Computed values

HfMn6Co6 (Immm)
functional: r2SCAN meta-GGA
conventional cell volume (26 atoms): 342.7 Å³
volume per atom: 13.18 Å³

Na3AsS4 (I-43m)
functional: r2SCAN+D3(BJ)
cell volume V: 337.9 Å³
number of formula units Z: 2
volume per atom: 21.12 Å³

Zn2SnSe3S (#8)
functional: DFT (PBEsol)
unit cell volume: 338.1 Å³
number of formula units Z: 2

TaW2B6 (R-3m)
functional: DFT (PBEsol)
volume of the conventional unit cell (hexagonal axes): 238.1 Å³
number of atoms in the cell: 27

BaY2O2 (#139)
functional: r2SCAN+rVV10
volume of the unit cell (Z = 2): 287.5 Å³

TiRhPtZn (#119)
functional: r2SCAN meta-GGA
volume of the unit cell (Z = 2): 114.2 Å³

VNbN2 (#150)
functional: DFT (PBEsol)
volume of the conventional unit cell: 122.5 Å³
number of atoms in the cell: 12

Ag2AlIO6 (#225)
functional: r2SCAN meta-GGA
volume of the unit cell: 436.8 Å³
number of formula units Z: 4